Calculated properties

| compound | space group | case | method | remark | result | experiment |
|---|---|---|---|---|---|---|
| HgZn2Se3 | Cc, No. 9 | - | r2SCAN+rVV10 | - | shear modulus G 22.9 GPa; E 61.2 GPa; Poisson's ratio σ 0.34; density 6.45 g/cm^3; inverse volume compressibility 62.6 GPa; universal anisotropy factor AU 0.99 | - |
| KNaS2O7 | P-1, No. 2 | holes in the valence band | r2SCAN with spin–orbit coupling | The holes are so heavy that they may hop rather than move in bands, which the calculation assumes | Seebeck coefficient S at T = 900 K and doping concentration 1e+18 cm⁻³ 863 μV K⁻¹; Seebeck coefficient S at T = 900 K and doping concentration 1e+19 cm⁻³ 665 μV K⁻¹; Seebeck coefficient S at T = 900 K and doping concentration 1e+20 cm⁻³ 466 μV K⁻¹; Seebeck coefficient S at T = 900 K and doping concentration 1e+21 cm⁻³ 266 μV K⁻¹ | - |
| NbCu2Pt | P4/mmm, No. 123 | on the lattice of NbRu2Pt | TM | - | mean density of states in a window of roughly ±0.2 eV centred on EF 1.430 states/eV per atom; mean carrier speed at the Fermi energy 2.412 10⁵ m/s | - |
| beta-strontium orthosilicate | - | - | r2SCAN+U ΔSCF, scaled to measurement | - | predicted lowest Ce³⁺ 4f → 5d excitation energy 3.61 eV | - |
| alpha-cristobalite gallium phosphate | - | - | r2SCAN meta-GGA | - | square root of the per-axis mean-square displacement (MSD) of Ga at 298 K 0.096 Å; square root of the per-axis mean-square displacement (MSD) of P at 298 K 0.092 Å; square root of the per-axis mean-square displacement (MSD) of O at 298 K 0.126 Å | - |
| K3AuSn4 | Pmmn, No. 59 | - | r2SCAN meta-GGA | - | Sn 5p orbital occupancy per atom 2.9; occupied Sn 5p band center relative to the valence band maximum -1.78 eV | - |
| SnCdTe2 | P63mc, No. 186 | - | sX-LDA | - | calculated band gap 0.38 eV | - |
| Ir2CuZn8 | Immm | - | r2SCAN meta-GGA | - | Ir 5d orbital occupancy per atom 8.7; EF-referenced center of mass of the occupied Ir 5d partial DOS -2.59 eV; Cu 3d orbital occupancy per atom 9.8; EF-referenced center of mass of the occupied Cu 3d partial DOS -3.45 eV; Zn 3d orbital occupancy per atom 10; EF-referenced center of mass of the occupied Zn 3d partial DOS -7.53 eV | - |
| ordered W0.5Mo0.5SeS | P-6m2, No. 187 | Re replacing Mo (Re_Mo), in the growth that favours it most | r2SCAN+rVV10 with HSE06 band edges | - | E_form (EF at midgap) 0.37 eV | - |
| CuAl | I41/amd, No. 141 | - | r2SCAN meta-GGA | - | 400–700 nm absorption cross section per volume of a sphere in water in the small-particle limit 15 μm²/μm³; 700–1350 nm absorption cross section per volume of a sphere in water in the small-particle limit 2.0 μm²/μm³ | - |
| Pd5GaP | P4/mmm, No. 123 | - | r2SCAN meta-GGA | - | lattice constant a 3.899 Å; c 6.795 Å; density 10.18 g/cm^3; avg. NN distance rNN 2.510 Å | a = 3.871, c = 6.735 Å (tetragonal) |
| SiP2Se6 | R3, No. 146 | holes in the valence band | r2SCAN with spin–orbit coupling | The undoped crystal's own electrons and holes change the coefficient by 10 μV/K or more up to 10¹⁸ per cm³ at 900 K, and the second set's often at heavier doping and lower temperature too. Those values hang on the gap, and on giving electrons and holes the same relaxation time. r2SCAN usually makes a gap too narrow. HSE06 gives these bands a gap of 1.72 eV | Seebeck coefficient S at T = 600 K and doping concentration 1e+18 cm⁻³ 788 μV K⁻¹; Seebeck coefficient S at T = 600 K and doping concentration 1e+19 cm⁻³ 589 μV K⁻¹; Seebeck coefficient S at T = 600 K and doping concentration 1e+20 cm⁻³ 391 μV K⁻¹; Seebeck coefficient S at T = 600 K and doping concentration 1e+21 cm⁻³ 196 μV K⁻¹ | - |
| LaRhPdIn | P-6m2, No. 187 | - | r2SCAN meta-GGA | - | shear modulus G 28.3 GPa; E 76.4 GPa; Poisson's ratio σ 0.35; density 8.91 g/cm^3; inverse volume compressibility 83.4 GPa; universal anisotropy factor AU 0.09 | - |
| GdVO4 (gadolinium vanadate) | I41/amd, No. 141 | (100) surface, O-terminated, with GdVO2 beneath | r2SCAN meta-GGA | - | γ_surf 0.61 J/m2 | - |
| C12H16N2O4Se | C2, No. 5 | - | r2SCAN+rVV10 | - | mh* normal to the bc plane 2.0 m_0; hole effective mass along the c axis 8.7 m_0; mh* along b 19 m_0 | - |
| K3MnH5 | I4/mcm, No. 140 | - | r2SCAN meta-GGA | - | formation energy per atom -0.24 eV/atom | - |